DFT results

Q: What does HSE06 give for Ag2ZnF8 [P21/c]?
A: The optical dielectric constant is 2.96, the optical index n is 1.72, the birefringence δ is 0.378, the R (below E$_g$) is 0.070 and the electronic part of the polarisability (α$_{el}$) is 13.9 Å³ per formula unit.

Q: What does r2SCAN+rVV10 give for the Pnnm Pd$_2$B(010)/Cmce Ba$_5$Sb$_4$(100) interface (remark: this method failed a lab check: work of separation)?
A: The ideal work of separation is 1.64 J m-2.

Q: What does HSE06 give for PbCd$_2$STe$_2$ [P3m1, trigonal]?
A: The a-axis lattice constant is 4.674 Å, the lattice parameter c is 11.31 Å, the crystal density is 5.583 g/cc, the mean nearest-neighbour distance is 2.749 Å and the minimum nearest-neighbour distance is 2.558 Å.

Q: What does r²SCAN give for the neutral V$_{\mathrm{Nb}}$ defect in Nb$_2$OsB$_2$ [P4/mnc, tetragonal] (Nb-rich)?
A: The ΔE$_f$ without atomic relaxation is 3.78 eV and the change in net magnetisation is 0.0 μB.